Computed values

Task: estimate the HSE06, intrinsic part, bands filled at 300 K result for Na1 Sb1 Zn1 (space group P4/nmm).
Answer: spin Hall conductivity (HSE06) 3 ħ/e S/cm and HSE06 spin Hall conductivity with spin polarization parallel to the spin current 20 ħ/e S/cm

Q: What does r2SCAN give for Ir1 Sb2 Ti4 (space group I4/mcm)?
A: The titanium 3d density of states at the Fermi energy per eV per titanium atom is 0.67, the iridium 5d density of states at the Fermi energy per eV per iridium atom is 0.29, the antimony 5s density of states at the Fermi energy per eV per antimony atom is 0.003 and the antimony 5p density of states at the Fermi energy per eV per antimony atom is 0.063.

Task: estimate the r2SCAN+rVV10 result for I4 Na1 Sb1 (space group C2/m).
Answer: magnetization M 0.00 μB per atom

Q: What does r2SCAN + SOC give for Cd2 P1 Sb3 Sn2 (space group C2) (remark: The undoped crystal's own electrons and holes change the coefficient by 10 μV/K or more up to 10¹⁸ per cm³ at 300 K, up to 10¹⁹ at 600 K and up to 10²⁰ at 900 K, and the second set's often at heavier doping and lower temperature too. Those values, of which some even have their sign reversed, hang on the gap, and on giving electrons and holes the same relaxation time. r2SCAN usually makes a gap too narrow. HSE06 gives these bands a gap of 0.26 eV)?
A: The σ_3/τ (undoped, 300 K) is 0.19 ×10¹⁸ per Ω m s, the σ_3/τ (undoped, 600 K) is 0.67 ×10¹⁸ per Ω m s and the σ_3/τ (undoped, 900 K) is 1.4 ×10¹⁸ per Ω m s.